Simulation summary

Se2S (C2, no. 5) | r²SCAN+rVV10 | elastic modulus c46 5.6 GPa
Y4ScMg3 (P4/mmm, no. 123) | r2SCAN meta-GGA | elastic modulus c11 60.7 GPa | elastic modulus c12 26.6 GPa | elastic modulus c13 39.0 GPa | elastic modulus c33 55.6 GPa | elastic modulus c44 43.9 GPa | elastic modulus c66 35.0 GPa